DFT results

FeNi4Pt (space group P2/m) by DFT-PBEsol (remark: another spin order may be lower) → magnetic moment 5.94 μB/formula unit
ClGaHf3InN3Se (space group P-3) by r2SCAN+rVV10 → magnetic moment 0.00 μB/formula unit
MnTe2Zn (space group P-3m1) by DFT-PBE (remark: another spin order may be lower) → magnetic moment 4.80 μB/formula unit
AsBO5Sr (space group P31) by DFT-HSE06 → magnetic moment 0.00 μB/formula unit
CuMg10SiY2 (space group P4/nmm) by DFT-r2SCAN → magnetic moment 0.00 μB/formula unit
Au4BaBi12 (space group Im-3) by r2SCAN+rVV10 → magnetic moment 0.00 μB/formula unit
Hf2N5Ru2V (space group I4/mmm) by DFT (LDA) (remark: another spin order may be lower) → magnetic moment 0.63 μB/formula unit
Be2Pt (space group I4/mmm) by DFT-r2SCAN → magnetic moment 0.00 μB/formula unit